DFT (r2SCAN) gives tetragonal BaMg3Sr2 (P4/mmm) a bulk modulus B_0 of 19 GPa.
DFT-PBEsol gives tetragonal CMoN2Ti2 (I4/mmm) a bulk modulus B_0 of 314 GPa.